Simulation summary

EuCo2Si2 (space group I4/mmm) / DFT (PBEsol) / 300 K current-weighted mean free path of conduction electrons 12 nm / transport spin polarization P (majority minus minority) 31 %